Simulation summary

| compound | space group | method | result |
|---|---|---|---|
| B3 MgO | - | PET-OMat-S (machine-learned potential) | unit cell volume 98.30 Å³; number of atoms in the cell 8; volume per atom 12.29 Å³ |
| HgCd$_3$STe$_3$ | R3m, no. 160 | DFT-r2SCAN | cell volume V (hexagonal axes, 24 atoms) 785.6 Å³; volume per atom 32.73 Å³ |
| KNO$_2$ | P2$_1$/c, no. 14 | DFT-r2SCAN | cell volume V 281.7 Å³; number of formula units Z 4 |
| intermetallic Ta$_2$Ru$_3$ | Fmmm, no. 69 | DFT-HSE06 | unit cell volume (20 atoms) 310.2 Å³ |
| LiGaTi2O6 | C2/m | DFT-r2SCAN | unit-cell volume 222.4 Å³; number of atoms in the cell 20; volume per atom 11.12 Å³ |
| MgBe4SSe4 | I-4m2 | DFT-r2SCAN | unit-cell volume 363.9 Å³; number of atoms in the cell 20 |
| TiPdCuIn | F-43m | DFT-PBEsol | unit cell volume 246.7 Å³; number of formula units Z 4 |
| α-Sn$_2$P$_2$O$_7$ | - | r2SCANh | cell volume V 340.1 Å³; number of formula units Z 2 |
| rhombohedral BaTiO3 | R3m | DFT-PBE | volume of the unit cell (hexagonal axes) 202.1 Å³; number of atoms in the cell 15; volume per atom 13.47 Å³ |
| ScCoC$_2$H | Amm2, no. 38 | DFT-PBE | conventional cell volume 88.80 Å³; number of atoms in the cell 10 |
| magnesium cadmium telluride Mg$_2$Cd$_3$Te$_5$ | Imm2, no. 44 | DFT-PBEsol | unit cell volume 676.7 Å³; number of formula units Z 2; volume per atom 33.84 Å³ |
| indium gallium antimonide In$_3$Ga$_2$Sb$_5$ | I-4m2, no. 119 | DFT-r2SCAN | unit cell volume 652.9 Å³; number of atoms in the cell 20 |
| intermetallic Ti$_2$MoSn | Fm-3m, no. 225 | DFT-r2SCAN | conventional cell volume 273.1 Å³; number of atoms in the cell 16 |
| gallium indium aluminum antimonide Ga$_2$InAlSb$_4$ | P3m1, no. 156 | PBE+D3 | conventional cell volume 250.3 Å³; number of formula units Z 1; volume per atom 31.29 Å³ |
| aluminum indium oxide AlIn$_3$O$_6$ | R3, no. 146 | DFT (LDA) | cell volume (hexagonal axes, 30 atoms) 338.0 Å³ |
| C$_{12}$H$_{16}$Fe$_2$N$_4$O$_2$S$_2$ | Cc, no. 9 | r2SCAN+rVV10 | conventional cell volume (152 atoms) 1645 Å³ |